Computed values

Crystal; Symmetry; Functional; Unit cell volume (hexagonal axes, Z = 3) [Å³]
HfCrC2 (hafnium chromium carbide); R-3m; r²SCAN; 128.6